DFT results

[r2SCAN with spin–orbit coupling] orthorhombic F6 Sr2 Zn1 [Cmce], conduction electrons: peak thermoelectric power factor per relaxation time at 300 K = 3.3 ×10¹⁰ W/(m K² s), peak thermoelectric power factor per relaxation time at 600 K = 8.9 ×10¹⁰ W/(m K² s), peak thermoelectric power factor per relaxation time at 900 K = 16 ×10¹⁰ W/(m K² s)
[r2SCAN with spin–orbit coupling] double perovskite Cs2NaScF6, hole transport (remark: The holes are so heavy that they may hop rather than move in bands, which the calculation assumes): peak thermoelectric power factor per relaxation time at 300 K = 15 ×10¹⁰ W/(m K² s), peak thermoelectric power factor per relaxation time at 600 K = 17 ×10¹⁰ W/(m K² s), peak thermoelectric power factor per relaxation time at 900 K = 16 ×10¹⁰ W/(m K² s)